Simulation summary

crystal & space group & functional & lifetime of electrons at 2 eV by G0W0 from PBEsol [fs] & inelastic mean free path of electrons at 2 eV by G0W0 from PBEsol [nm] & inelastic mean free path of electrons at 5 eV by G0W0 from PBEsol [nm] & lifetime of holes at 2 eV by G0W0 from PBEsol [fs] & inelastic mean free path of holes at 2 eV by G0W0 from PBEsol [nm] & ratio of majority to minority electrons' paths at 2 eV by G0W0 from PBEsol \\
\hline
Ni3Cu & I4/mmm & G0W0 from PBEsol & 4.9 & 5.6 & 1.9 & 1.5 & 0.3 & 2.9 \\